DFT results

HSE06 gives GaTeI in P3m1 a calculated direct band gap of 1.73 eV.

r2SCAN predicts that Dy$_2$OS$_2$ in Pnma has an incompressibility of 87 GPa.

HSE06 predicts that Y2BrCl5 in Pm has a calculated direct band gap of 4.99 eV.

HSE06 gives Cs$_3$N$_2$Br$_9$ in Cm a calculated direct band gap of 2.59 eV.